formula  space group  system  functional  remark  result
Mo₃SSe₅  Cm  -  optB88-vdW  -  calculated band gap 0.9 eV
ε-Ag₂O₁₁V₄ (100)  -  -  HSE06, as a correction to r2SCAN  -  surface electron affinity by HSE06 5.78 eV; surface ionisation energy by HSE06 7.98 eV
Cl₈MgRb₆ (100)  Fm3̄m  -  DFT (r2SCAN)  -  surface energy 0.1 J/m2
BaCaGeO₄  P2₁/m  -  hybrid DFT (HSE06)  -  calculated least direct gap 5.47 eV; calculated band gap with spin-orbit coupling 5.47 eV
CuF₈Ni  C2/c  -  hybrid DFT (HSE06)  -  calculated band gap 1.7 eV
β-O₂Te  Pbca  O self-interstitial (Oᵢ)  r2SCAN+rVV10 with HSE06 band edges  further charges may be stable  transition level above valence band (0/-2) 1.91 eV; transition level below conduction band (0/-2) 1.39 eV
FeI₄Li₂  P4̄2m  -  r2SCAN+U+rVV10  -  largest spin moment within a sphere 3.61 μB
Ge₂Mg₃PtY₃  P6̄2m  -  DFT (r2SCAN)  -  resistivity times mean free path along worst axis 56.1 ×10⁻¹⁶ Ω m²
AlO₃₂W₈Y₇  P1  -  r2SCAN+U  -  density 7.23 g/cm³
Ti(IO3)4  P-1  at 300 K  r2SCAN+rVV10  -  lattice thermal conductivity within one 100 nm grain (a) 2.2 W/(m K); lattice thermal conductivity within one 100 nm grain (b) 1.3 W/(m K); lattice thermal conductivity within one 100 nm grain (c) 1.4 W/(m K)
Cl₆CrSrTl₂  P1̄  -  r2SCAN+U+rVV10  -  mean Bader charge (Tl) 0.77 e; mean Bader charge (Sr) 1.61 e; mean Bader charge (Cr) 1.41 e; mean Bader charge (Cl) -0.76 e
Al₂LaSi₂  P3̄m1  -  DFT (PBEsol)  -  energy of formation -0.4 eV/atom
OsSi₃Sm  I4mm  -  DFT (r2SCAN)  -  volume 18 Å³/atom
amorphous-SiO₂/mostly crystalline HfO₂ interface with an oxide layer of Gd and Mg in a 75:25 ratio  -  -  r2SCAN with HSE06's opening  a learned potential made the glass; 4f levels left out  calculated slab gap 4.996 eV
Fd-3m Bi2Ir2O7(100) on I-42m NiSi3P4(100)  -  -  r2SCAN+rVV10  -  shortest distance across 1.54 Å
CaP₂S₆  C2/c  -  DFT (r2SCAN)  -  hole Frohlich coupling 2.92; hole polaron binding 93 meV; hole polaron mass 3.7 m_e; mean longitudinal polar phonon 30 meV
substitutional Sb on the Si site at the PdSi(001)/Si(111) interface  -  1.3×10¹⁴ cm⁻²  hybrid DFT (HSE06)  an idealized interface; the same calculation in r2SCAN failed its lab check  electron barrier 0.63 eV; hole barrier 0.52 eV
Ga3Al2P2Sb3  R3m  -  r2SCAN+D3(BJ)  -  hole mass (harmonic mean over directions) 0.169 m_e
Mn₂O₇Pt₂  Fd3̄m  -  r2SCAN+U  -  vibrational free energy (50 K) 69 meV/atom; vibrational free energy (100 K) 68 meV/atom; vibrational free energy (200 K) 59 meV/atom; vibrational free energy (298 K) 44 meV/atom; vibrational free energy (600 K) -40 meV/atom; vibrational free energy (1000 K) -206 meV/atom
As₄BCdZn₂  I4̄2m  -  r2SCAN+rVV10  -  density 5.60 g/cm³; energy above competing phases 224 meV/atom; cohesive energy 2.87 eV/atom; states at Fermi level 0.36 per eV per atom
H₂KO₆RbS₂  P1  -1.5% axial strain in the [001] direction  HSE06+BSE  -  binding energy of the lowest direct exciton 2.259 eV; energy of the lowest bright exciton 4.446 eV; refractive index at 589 nm with excitons 1.685
AgPd₆Zn  P4/mmm  -  DFT (r2SCAN)  -  mean interband ε2 from 800 to 2500 nm 33
Ag₈Ga₄Y  I4/mmm  -  DFT (r2SCAN)  -  states at the Fermi level 0.31 per eV per atom
GeP₄SiZn₂  I4̄  Ge on the Zn site (Ge_Zn), site at 0 0 0, multiplicity 2, Wyckoff letter a  r2SCAN with HSE06 band edges  further charges may be stable  emission width at 300 K (hole capture at charge +1) 0.28 eV